Calculated properties

orthorhombic Gd2Zr2O7 (space group Pmm2) was studied in r2SCAN meta-GGA, where its volume of the conventional unit cell equals 587.8 Å³, its number of formula units Z equals 4 and its volume per atom equals 13.36 Å³. Within HSEsol, orthorhombic NdFeO3 is found to have a volume of the conventional unit cell of 231.0 Å³ and a number of formula units Z of 4. Within r2SCAN+rVV10, tetragonal Y5P4S (space group I4/mmm) is found to have a volume of the conventional unit cell (20 atoms) of 447.2 Å³. Within SCAN, tetragonal Mg4SnGe (space group P4/mmm) is found to have a volume of the conventional unit cell of 141.2 Å³ and a number of formula units Z of 1. orthorhombic HfTaNi4Si4 (space group Cmmm) was studied in MACE-MPA-0 (machine-learned potential), where its volume of the conventional unit cell equals 264.4 Å³ and its number of atoms in the cell equals 20. Within MACE-MPA-0 (machine-learned potential), orthorhombic Zr3N2O3 (space group Cmc2_1) is found to have a volume of the conventional unit cell of 473.7 Å³ and a number of atoms in the cell of 32. Within r2SCAN meta-GGA, tetragonal Sr(N3)2 (space group I4/mmm) is found to have a volume of the conventional unit cell (14 atoms) of 220.8 Å³. Within r2SCAN meta-GGA, rhombohedral NaAl3O6H2 (space group R-3m) is found to have a volume of the conventional unit cell (hexagonal axes) of 295.6 Å³ and a number of atoms in the cell of 36. Within DFT (PBEsol), monoclinic SrPb2Te3 (space group C2/m) is found to have a volume of the conventional unit cell (12 atoms) of 412.4 Å³. Ti6Ni7Ga16 (space group Fm-3m) was studied in DFT (PBE), where its volume of the conventional unit cell (Z = 4) equals 1679 Å³ and its volume per atom equals 14.47 Å³. Within r2SCAN-L, InGaB2As4 (space group Cm) is found to have a volume of the conventional unit cell of 306.1 Å³ and a number of formula units Z of 2. Hf8Cd2Al2N5 (space group P3m1) was studied in DFT (PBEsol), where its volume of the conventional unit cell (17 atoms) equals 254.5 Å³ and its volume per atom equals 14.97 Å³. hexagonal Ta4Mo3 (space group P6/mmm) was studied in SCAN+rVV10, where its volume of the conventional unit cell equals 119.8 Å³ and its number of formula units Z equals 1. Within r2SCAN meta-GGA, orthorhombic Fe3ScO6 (space group Pna2_1) is found to have a volume of the conventional unit cell of 440.4 Å³ and a number of formula units Z of 4. Within SCAN, trigonal InGaPSb (space group P3m1) is found to have a volume of the conventional unit cell of 107.8 Å³ and a number of formula units Z of 1. monoclinic BaLaH5 (space group C2/c) was studied in PET-MAD-S 1.6 (machine-learned potential), where its volume of the conventional unit cell equals 445.2 Å³ and its number of atoms in the cell equals 28.